hexagonal Y4As2S3 (No. 187); PET-MAD-S 1.6+D3(BJ) (machine-learned potential); cell volume (9 atoms): 228.2 Å³
NiMnO3 (Cmcm); r²SCAN+rVV10; unit cell volume (20 atoms): 181.0 Å³; volume per atom: 9.050 Å³
Ti3MoIr (Cmcm); DFT (r2SCAN); cell volume: 309.0 Å³; number of formula units Z: 4
triclinic Ni8OSe15 (No. 1); DFT (r2SCAN); conventional cell volume (Z = 1): 435.8 Å³
orthorhombic HfTi2Au6 intermetallic (No. 71); DFT (r2SCAN); cell volume V (18 atoms): 313.7 Å³
Ta48MnSi15 (P1); DFT (r2SCAN); cell volume (64 atoms): 1074 Å³
cubic Hf2TcOs intermetallic (No. 225); DFT (r2SCAN); volume of the conventional unit cell (16 atoms): 273.1 Å³; volume per atom: 17.07 Å³
orthorhombic Ba3Pd4In4 intermetallic (No. 71); DFT (r2SCAN); unit cell volume: 565.0 Å³; number of atoms in the cell: 22; volume per atom: 25.68 Å³
Sr10N4SeS3 (P1); DFT (PBEsol); volume of the conventional unit cell: 444.3 Å³; number of formula units Z: 1
2H-niobium diselenide; r²SCAN+rVV10; unit-cell volume (Z = 2): 135.7 Å³
GaAl3AsSb3 (P3m1); optB88-vdW; conventional cell volume (8 atoms): 228.3 Å³; volume per atom: 28.54 Å³
orthorhombic Sr4Al5Ga intermetallic (No. 38); SevenNet-0 (machine-learned potential); volume of the unit cell: 604.5 Å³; number of formula units Z: 2
Fe2CoNi2 (Cm); MEAM (force field); volume of the unit cell (Z = 2): 114.1 Å³
MnP-type tungsten phosphide; PET-MAD-S 1.6 (machine-learned potential); cell volume V: 116.3 Å³; number of formula units Z: 4
tetragonal LuZrSb (lutetium zirconium antimonide) (No. 139); DFT (PBE); unit cell volume (Z = 4): 293.1 Å³
monoclinic Y4Si3H4Br4F10 (No. 12); DFT (r2SCAN); volume of the unit cell: 1765 Å³; number of atoms in the cell: 100
tetragonal Hf4ZrRh intermetallic (No. 123); DFT (PBEsol); unit-cell volume: 120.4 Å³; number of atoms in the cell: 6
monoclinic MgSnZn4O6 (magnesium tin zinc oxide) (No. 8); DFT (PBE); unit-cell volume: 318.4 Å³; number of atoms in the cell: 24; volume per atom: 13.27 Å³
rhombohedral ZnIn2S4 (ZIS) (No. 160); r²SCAN+rVV10; conventional cell volume (hexagonal axes, 42 atoms): 953.4 Å³
LaIrSi3 (I4mm); MACE-MPA-0 (machine-learned potential); conventional cell volume: 183.2 Å³; number of formula units Z: 2
MoPdSe4 (P21/c); BEEF-vdW; volume of the conventional unit cell: 245.7 Å³; number of formula units Z: 2
triclinic Cu2Hg3Ga2S2Cl6 (No. 2); HSEsol; unit cell volume: 417.0 Å³; number of atoms in the cell: 15; volume per atom: 27.80 Å³
orthorhombic Ba2Ge (barium germanide) (No. 62); DFT (r2SCAN); unit cell volume: 468.5 Å³; number of formula units Z: 4
orthorhombic Mg3PSb (No. 25); DFT (PBEsol); volume of the unit cell (Z = 1): 125.2 Å³; volume per atom: 25.03 Å³